PtIn3 in I4/mmm
functional: HSE12
DOS within ~0.2 eV of EF: 0.338 states/eV per atom
average Fermi velocity: 12.11 10⁵ m/s

CdIrSr2 in #8, (001)-plane biaxial strain: +2.25%, cell clamped out of plane
functional: DFT (PBEsol)
DOS within ~0.2 eV of EF: 0.702 states/eV per atom
average Fermi velocity: 3.963 10⁵ m/s
energy difference ΔE with respect to the unstrained lattice: 12.47 meV/atom
avg. in-plane stress (+ = tension): 2.425 GPa

Al2GaInN3Sb in #6, constrained to the InGaAl2N3As lattice
functional: hybrid DFT (HSE06)
DOS within ~0.2 eV of EF: 0.148 states/eV per atom

ZnNiCoTi in #216, (110) surface, film 4.1 angstroms in thickness
functional: DFT (LDA)
DOS within ~0.2 eV of EF: 0.700 states/eV per atom

In2ZrY2 in #71
functional: AM05
DOS within ~0.2 eV of EF: 1.145 states/eV per atom

SrIrCuZn in R3m, (11-20) surface, 8.6 Å film
functional: optB88-vdW
DOS within ~0.2 eV of EF: 0.496 states/eV per atom

TaYAs in #139
functional: r2SCAN+SOC
DOS within ~0.2 eV of EF: 0.579 states/eV per atom

ordered Si0.5Ge0.25Sn0.25 in #160, (0001)-plane biaxial strain: +2.4%, cell clamped out of plane
functional: DFT (PBEsol)
DOS within ~0.2 eV of EF: 0.050 states/eV per atom
energy difference ΔE with respect to the unstrained lattice: 12.76 meV/atom
avg. in-plane stress (+ = tension): 3.541 GPa

Au6AgPd in Cmmm
functional: MS-B86bl
DOS within ~0.2 eV of EF: 0.327 states/eV per atom

PdAu2Zn2 in R-3m, -0.5% biaxial strain in the (0001) plane
functional: HLE17
DOS within ~0.2 eV of EF: 0.239 states/eV per atom

Co2Ru4NbW in #25
functional: DFT (PBEsol)
DOS within ~0.2 eV of EF: 0.930 states/eV per atom

Ga2InLa4 in #166, (10-11) surface, film 13.4 angstroms in thickness
functional: LDA (VWN)
DOS within ~0.2 eV of EF: 0.946 states/eV per atom

IrTiGe in #187
functional: DFT (PBEsol)
DOS within ~0.2 eV of EF: 0.651 states/eV per atom
average Fermi velocity: 4.318 10⁵ m/s
G_VRH: 84.31 GPa
Hill-averaged Young's modulus: 223.4 GPa
second-order elastic constant C11: 389.9 GPa
second-order elastic constant C12: 236.7 GPa

CaYPt2 in Amm2
functional: BLYP
DOS within ~0.2 eV of EF: 0.457 states/eV per atom
average Fermi velocity: 5.104 10⁵ m/s

Co5Y in #191
functional: r2SCAN+rVV10
remark: doubtful: the cells may be in different spin or electronic states, so their differences needn't come from the stated change
DOS within ~0.2 eV of EF: 1.163 states/eV per atom
spin polarisation in the vicinity of the Fermi level: -77.04 %
maximum atom-resolved spin moment: 1.743 Bohr magnetons
experiment: ordered moment 1.74 μB (CaCu5 type, for Co, neutron diffraction)

VZrSb in #139
functional: DFT (PBEsol)
DOS within ~0.2 eV of EF: 0.634 states/eV per atom
G_VRH: 50.55 GPa
Hill-averaged Young's modulus: 135.1 GPa
second-order elastic constant C11: 166.0 GPa
second-order elastic constant C12: 118.9 GPa
second-order elastic constant C13: 112.2 GPa